Calculations on Zr6Sc2Mg2C3N7 (#47) with r2SCAN yield a ΔE_f of -1.58 eV per atom.
With HSE06, we obtain for Ni2AuGa (P4/mmm) a ΔE_f of -0.22 eV per atom.
Calculations on Ag2MnF8 (C2/m) with r²SCAN+U yield a ΔE_f of -1.84 eV per atom.
With r2SCAN, we obtain for Sn2In5 (#12) a ΔE_f of 0.06 eV per atom.
With RPA@r²SCAN, we obtain for AlTa2 (#194) a ΔE_f of -0.12 eV per atom. As measured, AlTa2 (P42/mnm) has a formation enthalpy of -34.2 kJ/mol (298 K, Knudsen effusion mass spectrometry).
Calculations on a random alloy of Cu2Cd0.75Mn0.25SiS4 (Pmn21) with r2SCAN yield a ΔE_f of -0.66 eV per atom.
Calculations on La6CoRh2Au (R3) with r2SCAN yield a ΔE_f of -0.47 eV per atom.
Calculations on NiGeO3 (#148) (R-3 order with 62% unlike pairs) with r2SCAN (remark: not the ground state) yield a ΔE_f of -1.41 eV per atom.
Calculations on Ca2BaSb2 (#164) with r²SCAN+rVV10 yield a ΔE_f of -1.28 eV per atom.
Calculations on LiCa3OsO6 (R-3c) with rev-vdW-DF2 yield a ΔE_f of -2.46 eV per atom.
Calculations on tetragonal BiOCl (#129) with r²SCANh yield a ΔE_f of -1.39 eV per atom. In experiments on BiOCl (P4/nmm), the formation enthalpy is -369 kJ/mol (tetragonal).
With WC, we obtain for InKF3 (#146) a ΔE_f of -2.57 eV per atom.
Calculations on LaCoGeN (P4/nmm) with N12 yield a ΔE_f of -0.86 eV per atom.
Calculations on AgAl (R-3m) with r2SCAN yield a ΔE_f of -0.03 eV per atom.
With r2SCAN, we obtain for ZnTa3 (#225) a ΔE_f of 0.14 eV per atom.
Calculations on Ir2Y2Sr (#139) with r2SCAN yield a ΔE_f of -0.61 eV per atom.
With MS2, we obtain for ZnLiLa2Si2 (#187) (remark: doubtful: it includes the strain energy of another functional's geometry) a ΔE_f of -0.53 eV per atom.
With r2SCAN, we obtain for rock-salt KI a ΔE_f of -1.71 eV per atom. As measured, KI (Fm-3m) has a formation enthalpy of -78.3 kcal/mol (NaCl type, 298 K).
With r2SCAN, we obtain for ZnRa2Ge2O7 (#113) a ΔE_f of -2.32 eV per atom.
With AM05, we obtain for Ti4C5 (I4/m) (remark: doubtful: it includes the strain energy of another functional's geometry) a ΔE_f of 0.02 eV per atom.
With r2SCAN, we obtain for InAg5Sc6 (#65) a ΔE_f of -0.32 eV per atom.
Calculations on Ba3AsPS8 (#156) with PET-OMAD-S (machine-learned potential) yield a ΔE_f of -1.20 eV per atom.
Calculations on Al2InBiS6 (#15) with r2SCAN yield a ΔE_f of -0.89 eV per atom.
With PBEsol, we obtain for MgCd2Te3 (Cmc21) a ΔE_f of -0.53 eV per atom.